Simulation summary

Sr6BiSb2I3 (C2/m) was studied in r2SCAN+rVV10, where its energy above hull equals 11 meV/atom, its cohesive energy equals 3.55 eV/atom, its density equals 4.75 g/cm³ and its formation energy with spin-orbit coupling equals -1.530 eV/atom.
Within r2SCAN+rVV10, Na2NdPmTe4 (P2/m) (remark: 4f levels left out) is found to have an energy above hull of 0.0 meV/atom, a density of 5.38 g/cm³ and a formation energy with spin-orbit coupling of -1.566 eV/atom.
ZrV3O9 (Cc) was studied in r2SCAN+U, where its energy above hull equals 50 meV/atom and its density equals 2.92 g/cm³.
TaSe2Br2 (P-1) was studied in r2SCAN+rVV10, where its energy above hull equals 48 meV/atom, its cohesive energy equals 4.17 eV/atom, its density equals 6.38 g/cm³ and its formation energy with spin-orbit coupling equals -0.818 eV/atom.
Ca7Cu17O24 (Pmm2) was studied in r2SCAN+U, where its energy above hull equals 39 meV/atom and its density equals 5.13 g/cm³.
Within r²SCAN, K4NaCu3F12 (Im-3m) is found to have an energy above hull of 0.0 meV/atom, a cohesive energy of 3.85 eV/atom and a density of 3.73 g/cm³.
RbBSe3 (P21/c) was studied in r2SCAN+rVV10, where its energy above hull equals 0.0 meV/atom, its cohesive energy equals 3.71 eV/atom and its density equals 4.19 g/cm³.
Within r2SCAN+rVV10, FrCu2BrCl2 (P21/m) is found to have an energy above hull of 5 meV/atom, a density of 5.29 g/cm³ and a formation energy with spin-orbit coupling of -1.105 eV/atom.